a cubic BAs(110)/cubic GaSb(110) junction was studied in r2SCAN+rVV10 with HSE06 band edges, where its valence offset (film less substrate) equals -0.33 eV and its conduction offset (film less substrate) equals 0.81 eV.
MgNb$_{3}$O$_{8}$ (Cm, No. 8) was studied in r2SCAN meta-GGA, where its net magnetic moment equals 0.00 μB per atom.
A freestanding sheet of CdI2-type SiS$_{2}$ (2L) was studied in PET-OMat-S+D3(BJ) (machine-learned potential), where its cleavage energy equals 0.34 J/m².
Within r2SCAN meta-GGA, Cu$_{3}$TeS$_{3}$Br (R3m, No. 160) is found to have an energy above hull of 53 meV/atom, a cohesive energy of 3.25 eV/atom, a density of 4.98 g/cm³ and a formation energy with spin-orbit coupling of -0.230 eV/atom.